Simulation summary

With r2SCAN, we obtain for the (021) surface of La3Ge2Si [Cmcm] (remark: on (021), next to La and Si, at a higher saddle than the lowest, with the bond at 1.83 Å) an ETS for N2 dissociation in r2SCAN of -0.42 eV.